According to PET-OMat-S (machine-learned potential), BaCaMg4As4 (P2/m) has a unit cell volume of 258.3 Å³ and a number of formula units Z of 1.

According to SG4, tetragonal Zr$_{4}$NbGa$_{3}$ (I4/mmm) has a unit cell volume (Z = 2) of 297.9 Å³.